First-principles data

Formula, Symmetry, System, Method, Result
Y2Be2FeSi2O10, P21/c, at 600 K, r2SCAN+U, cubic anharmonic force as a percentage of the harmonic force at classical thermal displacements 18; percentage contribution of four-phonon processes to the scattering of heat-carrying phonons 10; percentage contribution of tunneling to thermal conductivity 26
MnPtF6, R-3, evaluated at temperature T = 300 K, r2SCAN+U, cubic anharmonic force as a percentage of the harmonic force at classical thermal displacements 18; percentage contribution of four-phonon processes to the scattering of heat-carrying phonons 12; percentage contribution of tunneling to thermal conductivity 5
Li3AlN2, Ia-3, evaluated at temperature T = 600 K, r²SCAN, cubic anharmonic force as a percentage of the harmonic force at classical thermal displacements 22; percentage contribution of four-phonon processes to the scattering of heat-carrying phonons 7; percentage contribution of tunneling to thermal conductivity 30
PrYbSe3, Cmcm, evaluated at temperature T = 600 K, r2SCAN+rVV10, cubic anharmonic force as a percentage of the harmonic force at classical thermal displacements 26; percentage contribution of four-phonon processes to the scattering of heat-carrying phonons 21; percentage contribution of tunneling to thermal conductivity 13
LiNiPO4, Cmcm, evaluated at temperature T = 600 K, r2SCAN+U, cubic anharmonic force as a percentage of the harmonic force at classical thermal displacements 20; percentage contribution of four-phonon processes to the scattering of heat-carrying phonons 12; percentage contribution of tunneling to thermal conductivity 14
CoPt2O6, P-31m, evaluated at temperature T = 300 K, r2SCAN+U, cubic anharmonic force as a percentage of the harmonic force at classical thermal displacements 13; percentage contribution of four-phonon processes to the scattering of heat-carrying phonons 5; percentage contribution of tunneling to thermal conductivity 1
Ce2CdO2Se2, P42/nmc, at 600 K, r²SCAN, cubic anharmonic force as a percentage of the harmonic force at classical thermal displacements 26; percentage contribution of four-phonon processes to the scattering of heat-carrying phonons 14; percentage contribution of tunneling to thermal conductivity 9
Y2NiRhO6, P21/c, at 300 K, r2SCAN+U, cubic anharmonic force as a percentage of the harmonic force at classical thermal displacements 16; percentage contribution of four-phonon processes to the scattering of heat-carrying phonons 10; percentage contribution of tunneling to thermal conductivity 7
Sr5P4, Cmce, at 300 K, r2SCAN+rVV10, cubic anharmonic force as a percentage of the harmonic force at classical thermal displacements 19; percentage contribution of four-phonon processes to the scattering of heat-carrying phonons 5; percentage contribution of tunneling to thermal conductivity 9
parakeldyshite (Na2ZrSi2O7), -, evaluated at temperature T = 300 K, r²SCAN, cubic anharmonic force as a percentage of the harmonic force at classical thermal displacements 14; percentage contribution of four-phonon processes to the scattering of heat-carrying phonons 18; percentage contribution of tunneling to thermal conductivity 30
MgNiO2, I41/amd, evaluated at temperature T = 600 K, r2SCAN+U, cubic anharmonic force as a percentage of the harmonic force at classical thermal displacements 21; percentage contribution of four-phonon processes to the scattering of heat-carrying phonons 12; percentage contribution of tunneling to thermal conductivity 4
MnInCrO4, Imma, at 600 K, r2SCAN+U, cubic anharmonic force as a percentage of the harmonic force at classical thermal displacements 23; percentage contribution of four-phonon processes to the scattering of heat-carrying phonons 8; percentage contribution of tunneling to thermal conductivity 4
Sc2TiO5, Cmc21, evaluated at temperature T = 300 K, r²SCAN, cubic anharmonic force as a percentage of the harmonic force at classical thermal displacements 13; percentage contribution of four-phonon processes to the scattering of heat-carrying phonons 8; percentage contribution of tunneling to thermal conductivity 7
CaPO3, P21/c, evaluated at temperature T = 600 K, r²SCAN, cubic anharmonic force as a percentage of the harmonic force at classical thermal displacements 21; percentage contribution of four-phonon processes to the scattering of heat-carrying phonons 21; percentage contribution of tunneling to thermal conductivity 21
Zr3N4, Pnma, at 300 K, r²SCAN, cubic anharmonic force as a percentage of the harmonic force at classical thermal displacements 13; percentage contribution of four-phonon processes to the scattering of heat-carrying phonons 8; percentage contribution of tunneling to thermal conductivity 13
Rb4CuSi2O7, P-1, at 300 K, r²SCAN, cubic anharmonic force as a percentage of the harmonic force at classical thermal displacements 17